First-principles data

We ran GGA-PBEsol on Fe₂PtNi₅ in P4/mmm, #123 (remark: another spin order may be lower) and found that its net magnetic moment is 9.52 μB per formula unit.

We ran r²SCAN on monoclinic Cu₂SiS₃ in Cc, #9 and found that its total magnetic moment is 0.00 μB per formula unit.